Simulation summary

formula; space group; functional; result
LiInSnSe₄; #82; r2SCAN+rVV10; "nearest neighbours (Li–Se) 2.54 Å; nearest neighbours (Sn–Se) 2.54 Å; nearest neighbours (In–Se) 2.59 Å"
Au₂F₅; #15; r2SCAN shifted to the HSE06 gap; "refractive index at long wavelengths 3.24; electronic permittivity 10.5; birefringence at long wavelengths 2.705; birefringence at 589 nm 1.792; onset of direct absorption at 1 per μm 0.85 eV; calculated onset above band gap 0.07 eV"